AgNi2Sn in Fm-3m; vdW-DF-cx; lowest optical phonon frequency at Γ (imaginary shown as negative): 160.3 cm-1
ZrRu3B2 in P6/mmm; r2SCAN; density ρ: 9.16 g/cm³; E_coh: 6.66 eV per atom; D(EF): 0.795 per eV per atom